Calculated properties

amorphous Ta0.9Ca0.1O2.35 on GaN was studied in r²SCAN with hybrid band edges (remark: a learned potential made the glass; this method failed a lab check: barrier for electrons), where its conduction band offset (CBO, barrier for electrons) equals 1.472 eV.
TaNiIrZn (I-4m2) was studied in r²SCAN, where its reflectance at 450 nm equals 54 %, its reflectance at 550 nm equals 57 %, its reflectance at 633 nm equals 55 % and its reflectance at 650 nm equals 55 %.